wadsleyite (Mg2SiO4) (Imma), +3.6% biaxial strain in the (001) plane, other dimensions held by r2SCAN meta-GGA -> m$_{e}$* 0.38 m₀
CaPtBi (Pnma, No. 62) by r2SCAN meta-GGA -> density of states at the Fermi energy including spin-orbit interaction 0.41 per eV per atom
Ca2Mg3H10 (C2/m) by r2SCAN meta-GGA -> DOS effective mass m$_{d}$* of the conduction band 0.97 m₀, conduction-band effective DOS at 300 K 2.4e+19 per cm³, energy distance from the lowest conduction band to the next 0.53 eV, m$_{h}$ 1.0 m₀, DOS effective mass m*$_{DOS}$ (holes) 1.7 m₀, valence-band effective DOS at 300 K 5.4e+19 per cm³
Ca3Ge2As4 (P21/c) by r2SCAN meta-GGA -> bulk modulus B 51 GPa
Mg$_{6}$SiO$_{8}$ (Fm$\bar{3}$m, No. 225), at 300 K by r2SCAN meta-GGA -> lattice thermal conductivity (k$_{L}$) 17 W/(m K), monoisotopic lattice thermal conductivity 18 W/(m K), lattice thermal conductivity including grain-boundary scattering (100 nm grains) 11 W/(m K), lattice contribution to the thermal diffusivity 5.6 mm²/s, isochoric heat capacity Cv 3.02 MJ/(m³ K), heat-capacity-weighted phonon–phonon linewidth in per cent of frequency 1.0
Ti2Fe3Sb2 (R3m), at 300 K by r2SCAN meta-GGA -> median heat-carrier MFP 38 nm, median speed of heat-carrying phonons 2.9 km s⁻¹, median τ$_{ph}$ (heat carriers) 13 ps
RbMoBr4 (P21/c), temperature: 300 by Boltzmann equation in the hybrid HSE06 -> HSE06 mean relative line width of the phonon modes at 300 K from the Peierls-Boltzmann equation 9.11 %
Ta5Ni4P4 (I4/m) by r2SCAN meta-GGA (remark: without LO-TO splitting) -> highest optical phonon frequency at Γ 419 cm-1